Simulation summary

Sn<sub>2</sub>S<sub>3</sub>Te (space group P3m1, trigonal) by rev-vdW-DF2 => volume of the conventional unit cell 153.4 Å³, number of formula units Z 1
TaCu (space group Pm-3m, cubic) by GGA-PBEsol => volume of the conventional unit cell (Z = 1) 29.30 Å³